Calculated properties

| Crystal | Symmetry | Theory | Result | experiment |
|---|---|---|---|---|
| Mg2MnIrO6 | R3 | r2SCAN+U | energy above hull 96 meV/atom; states at Fermi level 0.27 per eV per atom; unenhanced Sommerfeld coefficient 6.4 mJ/(mol K²); density 6.44 g/cm³; formation energy with spin-orbit coupling -2.049 eV/atom | - |
| Sc4MgAg5 | P4/mmm | r2SCAN | energy above hull 11 meV/atom; cohesive energy 3.47 eV/atom; states at Fermi level 0.65 per eV per atom; unenhanced Sommerfeld coefficient 15.3 mJ/(mol K²); density 6.30 g/cm³ | - |
| Mg4Ag15Ga | P4/mmm | r2SCAN | energy above hull 10 meV/atom; cohesive energy 2.73 eV/atom; states at Fermi level 0.29 per eV per atom; unenhanced Sommerfeld coefficient 13.4 mJ/(mol K²); density 8.54 g/cm³ | - |
| Rh2Si | Fm-3m | r2SCAN | energy above hull 0.0 meV/atom; cohesive energy 5.93 eV/atom; states at Fermi level 0.58 per eV per atom; unenhanced Sommerfeld coefficient 4.11 mJ/(mol K²); density 8.98 g/cm³ | Rh2Si (α-Co2Si type, Pnma): density 9.9 g/cm³ |
| LaNbSn3 | P63/mmc | r2SCAN | energy above hull 62 meV/atom; cohesive energy 4.49 eV/atom; states at Fermi level 0.33 per eV per atom; unenhanced Sommerfeld coefficient 3.95 mJ/(mol K²); density 7.51 g/cm³; formation energy with spin-orbit coupling -0.466 eV/atom | - |
| BaRh4P2 | P42/mnm | r2SCAN | energy above hull 177 meV/atom; cohesive energy 5.04 eV/atom; states at Fermi level 0.56 per eV per atom; unenhanced Sommerfeld coefficient 9.24 mJ/(mol K²); density 8.87 g/cm³ | - |
| ordered Hf0.25Zr0.75Rh | P4/mmm | r2SCAN | energy above hull 88 meV/atom; cohesive energy 6.47 eV/atom; states at Fermi level 0.94 per eV per atom; unenhanced Sommerfeld coefficient 4.44 mJ/(mol K²); density 10.22 g/cm³; formation energy with spin-orbit coupling -0.819 eV/atom | - |
| Fe(CO3)2 | P-3 | r2SCAN+U+rVV10 | energy above hull 100 meV/atom; states at Fermi level 0.19 per eV per atom; unenhanced Sommerfeld coefficient 4.05 mJ/(mol K²); density 3.17 g/cm³ | - |
| V3Te2Se4 | P3m1 | r2SCAN+rVV10 | energy above hull 154 meV/atom; cohesive energy 4.07 eV/atom; states at Fermi level 0.12 per eV per atom; unenhanced Sommerfeld coefficient 2.52 mJ/(mol K²); density 5.83 g/cm³; formation energy with spin-orbit coupling -0.665 eV/atom | - |
| Cu3Au-type Ni3Pt | - | r2SCAN | energy above hull 0.0 meV/atom; cohesive energy 5.00 eV/atom; states at Fermi level 1.29 per eV per atom; unenhanced Sommerfeld coefficient 12.16 mJ/(mol K²); density 12.96 g/cm³; formation energy with spin-orbit coupling -0.087 eV/atom | - |
| MgRh2B2 | I4/mmm | r2SCAN | energy above hull 1 meV/atom; cohesive energy 5.49 eV/atom; states at Fermi level 0.13 per eV per atom; unenhanced Sommerfeld coefficient 1.55 mJ/(mol K²); density 7.21 g/cm³ | - |
| Fe4Co3 | Cm | r2SCAN | energy above hull 61 meV/atom; cohesive energy 4.83 eV/atom; states at Fermi level 0.41 per eV per atom; unenhanced Sommerfeld coefficient 6.86 mJ/(mol K²); density 8.31 g/cm³ | - |
| SrCuPu2N4 | Cmcm | r2SCAN | energy above hull 3 meV/atom; cohesive energy 4.99 eV/atom; states at Fermi level 0.47 per eV per atom; unenhanced Sommerfeld coefficient 8.80 mJ/(mol K²); density 9.92 g/cm³; formation energy with spin-orbit coupling -1.124 eV/atom | - |
| Ba2PtAu3Sb4 | P-4m2 | r2SCAN+rVV10 | energy above hull 110 meV/atom; cohesive energy 4.00 eV/atom; states at Fermi level 0.39 per eV per atom; unenhanced Sommerfeld coefficient 9.2 mJ/(mol K²); density 9.96 g/cm³; formation energy with spin-orbit coupling -0.680 eV/atom | - |
| CrB-type zirconium cobalt (ZrCo) | - | r2SCAN | energy above hull 106 meV/atom; cohesive energy 5.42 eV/atom; states at Fermi level 0.68 per eV per atom; unenhanced Sommerfeld coefficient 3.22 mJ/(mol K²); density 7.60 g/cm³ | ZrCo (Pm-3m): density 7.7 g/cm³ |
| CaMnCuAs2 | I-4m2 | r2SCAN | energy above hull 62 meV/atom; cohesive energy 3.68 eV/atom; states at Fermi level 0.21 per eV per atom; unenhanced Sommerfeld coefficient 2.45 mJ/(mol K²); density 5.33 g/cm³ | - |
| Rb3Ag2CaBr9 | P-3m1 | r2SCAN+rVV10 | energy above hull 55 meV/atom; cohesive energy 3.01 eV/atom; states at Fermi level 0.26 per eV per atom; unenhanced Sommerfeld coefficient 9.3 mJ/(mol K²); density 4.25 g/cm³ | - |
| YbRhIn | Pnma | r2SCAN | energy above hull 0.0 meV/atom; cohesive energy 4.02 eV/atom; states at Fermi level 0.96 per eV per atom; unenhanced Sommerfeld coefficient 6.78 mJ/(mol K²); density 10.3 g/cm³; formation energy with spin-orbit coupling -0.754 eV/atom | - |
| HfZrFeGe2 | C2/m | r2SCAN | energy above hull 49 meV/atom; cohesive energy 5.53 eV/atom; states at Fermi level 0.41 per eV per atom; unenhanced Sommerfeld coefficient 4.85 mJ/(mol K²); density 9.21 g/cm³; formation energy with spin-orbit coupling -0.636 eV/atom | - |
| Y2MgPd2 | P4/mbm | r2SCAN | energy above hull 2 meV/atom; cohesive energy 4.41 eV/atom; states at Fermi level 0.71 per eV per atom; unenhanced Sommerfeld coefficient 8.35 mJ/(mol K²); density 6.19 g/cm³ | - |
| Y5Pt2Sb | I4/mcm | r2SCAN | energy above hull 11 meV/atom; cohesive energy 5.41 eV/atom; states at Fermi level 0.73 per eV per atom; unenhanced Sommerfeld coefficient 13.68 mJ/(mol K²); density 7.73 g/cm³; formation energy with spin-orbit coupling -1.093 eV/atom | - |
| LaYIn | I4mm | r2SCAN | energy above hull 86 meV/atom; cohesive energy 3.90 eV/atom; states at Fermi level 0.58 per eV per atom; unenhanced Sommerfeld coefficient 4.11 mJ/(mol K²); density 5.98 g/cm³ | - |
| La4IrPt3 | Pmm2 | r2SCAN | energy above hull 7 meV/atom; cohesive energy 6.14 eV/atom; states at Fermi level 0.66 per eV per atom; unenhanced Sommerfeld coefficient 12.40 mJ/(mol K²); density 11.1 g/cm³; formation energy with spin-orbit coupling -1.112 eV/atom | - |
| InZrTe2 | P-3m1 | r2SCAN+rVV10 | energy above hull 61 meV/atom; cohesive energy 4.14 eV/atom; states at Fermi level 0.40 per eV per atom; unenhanced Sommerfeld coefficient 3.80 mJ/(mol K²); density 6.48 g/cm³; formation energy with spin-orbit coupling -0.727 eV/atom | - |
| Pt2Ga | Pmma | r2SCAN | energy above hull 0.0 meV/atom; cohesive energy 5.31 eV/atom; states at Fermi level 0.15 per eV per atom; unenhanced Sommerfeld coefficient 1.02 mJ/(mol K²); density 17.06 g/cm³; formation energy with spin-orbit coupling -0.536 eV/atom | - |
| ThNiPH | P4/nmm | r2SCAN | energy above hull 0.0 meV/atom; cohesive energy 5.10 eV/atom; states at Fermi level 0.09 per eV per atom; unenhanced Sommerfeld coefficient 0.88 mJ/(mol K²); density 9.28 g/cm³; formation energy with spin-orbit coupling -1.020 eV/atom | - |
| Mg4PtAg3 | P4/mmm | r2SCAN | energy above hull 5 meV/atom; cohesive energy 3.03 eV/atom; states at Fermi level 0.28 per eV per atom; unenhanced Sommerfeld coefficient 5.36 mJ/(mol K²); density 7.39 g/cm³; formation energy with spin-orbit coupling -0.381 eV/atom | - |
| CeIrH3 | Cmcm | r2SCAN | energy above hull 11 meV/atom; cohesive energy 4.25 eV/atom; states at Fermi level 0.21 per eV per atom; unenhanced Sommerfeld coefficient 2.50 mJ/(mol K²); density 9.94 g/cm³; formation energy with spin-orbit coupling -0.628 eV/atom | - |
| DyCo6Ge6 | P6/mmm | r2SCAN | energy above hull 78 meV/atom; states at Fermi level 0.23 per eV per atom; unenhanced Sommerfeld coefficient 7.2 mJ/(mol K²); density 9.14 g/cm³; net moment without 4f moments 0.00 μB per formula unit | - |
| Ce3Pd3Bi4 | I-43d | r2SCAN+rVV10 | energy above hull 12 meV/atom; cohesive energy 4.54 eV/atom; states at Fermi level 0.86 per eV per atom; unenhanced Sommerfeld coefficient 20.2 mJ/(mol K²); density 10.34 g/cm³; formation energy with spin-orbit coupling -0.872 eV/atom | - |
| Mo2Ni9Zn | P4/mmm | r2SCAN | energy above hull 68 meV/atom; cohesive energy 4.57 eV/atom; states at Fermi level 0.96 per eV per atom; unenhanced Sommerfeld coefficient 27.1 mJ/(mol K²); density 9.53 g/cm³ | - |
| LaAu2Zn6 | P4/mmm | r2SCAN | energy above hull 67 meV/atom; cohesive energy 2.53 eV/atom; states at Fermi level 0.31 per eV per atom; unenhanced Sommerfeld coefficient 6.66 mJ/(mol K²); density 9.56 g/cm³; formation energy with spin-orbit coupling -0.364 eV/atom | - |